According to DFT (r2SCAN), Hf3Cu6Ga5 [Immm, no. 71] has an E_hull of 13 meV atom⁻¹, an atomization energy per atom of 4.38 eV/atom, an electronic DOS g(E_F) of 0.36 per eV per atom, a bare electronic specific heat coefficient γ of 11.8 mJ/(mol K²), a crystallographic density D_x of 10.18 g/cm3 and a formation energy E_f calculated with spin–orbit coupling (SOC) of -0.335 eV/atom. At the DFT (r2SCAN) level, LaYZnGa [F-43m] shows an E_hull of 48 meV atom⁻¹, an atomization energy per atom of 3.59 eV/atom, an electronic DOS g(E_F) of 0.74 per eV per atom, a bare electronic specific heat coefficient γ of 7.00 mJ/(mol K²) and a crystallographic density D_x of 6.08 g/cm3. At the DFT (r2SCAN) level, half-Heusler VFeSb shows a phonon entropy S_ph(50 K) of 6.6 J/(mol K), a phonon entropy S_ph(100 K) of 25.2 J/(mol K), a phonon entropy S_ph(200 K) of 62.1 J/(mol K), a phonon entropy S_ph(298 K) of 88.5 J/(mol K), a phonon entropy S_ph(600 K) of 138.6 J/(mol K) and a phonon entropy S_ph(1000 K) of 176.4 J/(mol K). At the PBEsol+DMFT level, WTi2S5Te [P3m1, no. 156] shows a γ of 12.447 mJ/(mol K²). At the PBEsol+DMFT level, Re7Fe [Fm-3m, no. 225] shows a γ of 19.448 mJ/(mol K²). At the PBEsol+DMFT level, VWB4 [Immm, no. 71] shows a γ of 7.980 mJ/(mol K²). At the PBEsol+DMFT level, Ta5VCo10 [Immm, no. 71] (-1.5% biaxial strain parallel to (001)) shows a γ of 61.76 mJ/(mol K²). According to DFT (r2SCAN), HfSi [Cmcm] has an E_hull of 0.0 meV atom⁻¹, an atomization energy per atom of 6.37 eV/atom, an electronic DOS g(E_F) of 0.22 per eV per atom, a bare electronic specific heat coefficient γ of 1.04 mJ/(mol K²), a crystallographic density D_x of 10.17 g/cm3 and a formation energy E_f calculated with spin–orbit coupling (SOC) of -0.859 eV/atom. As measured, HfSi (FeB type, Pnma) has a density of 10.27 g/cm³. As measured, HfSi (Pnma) has a formation enthalpy of -34 kcal/mol (298 K, listed as formation energy). At the PET-OMAD-S (machine-learned potential) level, CaLaAsTe [R3m, no. 160] shows a S_298.15 of 165.08 J/(mol K). At the DFT (r2SCAN) level, Y5Cu3 [P4/mmm] shows an E_hull of 39 meV atom⁻¹, an atomization energy per atom of 4.18 eV/atom, an electronic DOS g(E_F) of 0.90 per eV per atom, a bare electronic specific heat coefficient γ of 17.04 mJ/(mol K²) and a crystallographic density D_x of 5.45 g/cm3. At the PBEsol+DMFT level, MnP-type VS (-2.4% biaxial strain parallel to (010)) shows a γ of 6.024 mJ/(mol K²). At the DFT (r2SCAN) level, MnPtAu2 [P4/mmm] shows an E_hull of 42 meV atom⁻¹, an atomization energy per atom of 4.28 eV/atom, an electronic DOS g(E_F) of 0.20 per eV per atom, a bare electronic specific heat coefficient γ of 1.84 mJ/(mol K²), a crystallographic density D_x of 16.49 g/cm3 and a formation energy E_f calculated with spin–orbit coupling (SOC) of -0.340 eV/atom. At the PBEsol+DMFT level, ZrV3Ru4 [P4/mmm, no. 123] shows a γ of 48.864 mJ/(mol K²). According to DFT (r2SCAN), Na3AgS2 [Ibam, no. 72] has an isochoric molar heat capacity at 50 K of 45.0 J/(mol K), an isochoric molar heat capacity at 100 K of 94.2 J/(mol K), an isochoric molar heat capacity at 200 K of 130.2 J/(mol K), an isochoric molar heat capacity at 298 K of 140.4 J/(mol K), an isochoric molar heat capacity at 600 K of 147.0 J/(mol K) and an isochoric molar heat capacity at 1000 K of 148.8 J/(mol K). According to PBEsol+DMFT, Pd3Co4Ni [Pm, no. 6] has a γ of 238.56 mJ/(mol K²). At the PET-OMAD-S (machine-learned potential) level, cubic perovskite BaNbO3 [Pm-3m, no. 221] (15 GPa) shows a softest optical mode frequency at q = 0 (negative if unstable) of 160.8 cm⁻¹, a coefficient of linear expansion at 300 K averaged over the three principal axes of 4.797 ppm/°C, a Grüneisen parameter at 300 K of 1.368, a C_p at 300 K of 98.75 J/(mol K) and a S_298.15 of 101.35 J/(mol K).